DFT results

Within HSE06 + spin-orbit coupling, free holes in AlSbO4 (aluminum antimonate) (Cmmm, No. 65) is found to have a peak relaxation-time-normalized power factor at room temperature of 4.7 ×10¹⁰ W/(m K² s), a peak relaxation-time-normalized power factor at 600 K of 13 ×10¹⁰ W/(m K² s) and a peak relaxation-time-normalized power factor at 900 K of 23 ×10¹⁰ W/(m K² s).
Free holes in Mg1 S1 Se1 Zn1 (R3m, No. 160) was studied in HSE06 + spin-orbit coupling, where its maximum power factor divided by relaxation time at 600 K with a Seebeck coefficient magnitude of at least 100 μV/K equals 16 ×10¹⁰ W/(m K² s).
Within HSE06 + spin-orbit coupling, free holes in ordered AlSb0.5P0.5 (I-42d, No. 122) is found to have a maximum power factor divided by relaxation time at room temperature with a Seebeck coefficient magnitude of at least 100 μV/K of 10 ×10¹⁰ W/(m K² s).
Within HSE06 + spin-orbit coupling, holes in Li8Pb3 (R-3m) is found to have a peak relaxation-time-normalized power factor at 900 K of 0.88 ×10¹⁰ W/(m K² s).